crystal  symmetry  functional  total magnetic moment [μB per formula unit]
TlNbO3  P4mm  DFT (r2SCAN)  0.00
Ba2SnWO6  R-3  DFT (r2SCAN)  0.00